Calculated properties

Within DFT (PBEsol), WAl2 [I4/mmm] is found to have a unit cell volume (6 atoms) of 90.45 Å³.